DFT results

| Compound | Space group | Case | Method | Remark | Result | experimental value |
|---|---|---|---|---|---|---|
| meyerhofferite (CaB3O3(OH)5·H2O) | - | (010) surface, outermost layer H (out of O2H), subsurface H, 2 O (out of O2H) and H | r2SCAN+rVV10 | - | mean of the two principal surface stresses (tension positive) 0.0 N/m | - |
| HfZr2NbN4 | P3m1 | - | HSE06 | - | formation energy from the elements -1.6 eV atom⁻¹ | - |
| Bi2AlAu3 | Pm | - | r2SCAN | - | bulk modulus B0 78 GPa | - |
| K2Zn2TeO6 | C2/m | - | r2SCAN + SOC | - | spin-orbit-induced spin splitting in the valence band 0.00 meV; spin-splitting parameter α of the valence band 0.00 eV Å; CB spin splitting 0.00 meV; CB spin-splitting coefficient α 0.00 eV Å | - |
| Bi4O6S4 | P-1 | - | r2SCAN+rVV10 | - | formation energy from the elements -1.1 eV atom⁻¹ | - |
| Fm-3m Rh2P(111) on P-3m1 La2O3(0001) | - | - | r2SCAN+rVV10 | this method failed a lab check: work of separation | interface separation energy 1.45 J/m^2 | - |
| Al7Ir5Y6 | P63/mcm | - | r2SCAN | - | Y 4d electron count per atom (filled states) 2.1; occupied Y 4d band center relative to the Fermi level -2.33 eV; Ir 5d electron count per atom (filled states) 8.0; occupied Ir 5d band center relative to the Fermi level -2.76 eV; Al 3p electron count per atom (filled states) 2.3; occupied Al 3p band center relative to the Fermi level -2.96 eV | - |
| CdSnSbP | Cc | - | r2SCAN+rVV10 | - | shear modulus μ 25 GPa; elastic modulus 65 GPa | - |
| monoclinic GaTlSe2 | - | geometry optimized at the r²SCAN+rVV10 level | PBE0 | - | calculated band gap 2.4 eV | band gap = 1.95 eV (monoclinic, indirect) |
| Ni2Y7S2 | Imm2 | - | r2SCAN | - | total magnetic moment per atom 0.1 μ_B/atom | - |
| Cs2Te3 | Cmc21 | point defect V_Te, 8b site (0.25, 0.33, 0.85) | DD-RSH-CAM | - | (+/2+) thermodynamic transition level above the valence band edge 0.39 eV; (+/2+) thermodynamic transition level below the conduction band edge 1.03 eV; (0/+) thermodynamic transition level above the valence band edge 0.56 eV; (0/+) thermodynamic transition level below the conduction band edge 0.86 eV | - |
| Al10Mn3 | P63/mmc | (0001) surface, outermost layer Al, subsurface 3 Al and, on the other side, outermost layer 3 Al, subsurface Mn3Al3 | r2SCAN | - | mean E_surf 1.42 J/m^2; mean tensile surface stress τ (in-plane average) 0.6 N/m | - |
| RuZr2Si2 | Immm | - | r2SCAN | - | formation energy from the elements -1.0 eV atom⁻¹ | - |
| Mo2LaSrO8 | I-4 | - | r2SCAN+U | - | calculated band gap 1.2 eV | - |
| amorphous C13H12N5Si70 (mass density 2.350 g cm⁻³) | - | - | r2SCAN+rVV10 | a learned potential made the glass; this method failed its lab check; its conductivities tend to be low | Allen-Feldman thermal conductivity at 600 K 0.764 W m-1 K-1 | - |
| Sn2Na2Se3 | Cc | - | HSE06 | - | calculated minimum direct energy gap 2.11 eV; calculated band gap in the presence of spin-orbit coupling 1.89 eV | - |
| Ba3Sr4O7 | Immm | -3.6% uniaxial strain along [001], other dimensions held | PBEsol | - | total energy per atom referenced to zero strain 11.55 meV atom⁻¹; stress along the uniaxial loading direction (positive for tension) -5.739 GPa | - |
| PtPd2MgO6 | Cmmm | point defect Li_Mg, host decomposition products as atomic reservoirs | r2SCAN with HSE06 band edges | - | formation energy (EF = Eg/2) 0.66 eV | - |
| Mn3NiZn2O8 | C2/m | - | r2SCAN+U shifted to the HSE06 gap | - | refractive index for 589 nm light polarised at an angle of 21° to the a-axis 2.46; nb(589 nm) 2.49; n at 589 nm along the indicatrix axis 56° from the crystallographic c axis 2.53 | - |
| CrK2O2 | P-3m1 | - | r2SCAN | - | density of electronic states g(E) within roughly 0.2 eV on either side of the Fermi level 0.155 states/eV per atom; near-EF spin polarization 0.87 %; maximum spin magnetic moment on a single atom 2.679 μB | - |
| baddeleyite-type TiO2 | - | - | r2SCAN | - | second-order elastic constant C46 0.4 GPa | - |
| Ni3CaSe4 | P2/m | - | r2SCAN | - | formation energy from the elements -0.8 eV atom⁻¹ | - |
| Al8Si | I4/mmm | - | r2SCAN | - | plasma frequency 10.59 eV; r.m.s. Fermi speed 13.5 ×10⁵ m/s; ρλ 6.30 ×10⁻¹⁶ Ω m²; ωp,min 10.53 eV; ωp,max 10.62 eV; resistivity scaling figure of merit ρλ for the best axis 6.30 ×10⁻¹⁶ Ω m² | - |
| Ga2Rh2Ba | Fddd | - | r2SCAN | - | electric field gradient (EFG) Vzz at gallium nuclei 12.0 ×10²¹ V/m²; (Vxx − Vyy)/Vzz at the Ga site 0.79; modulus of the gallium nuclear quadrupole coupling e²Qq/h 49.5 MHz; highest NQR transition frequency for Ga 27.2 MHz | - |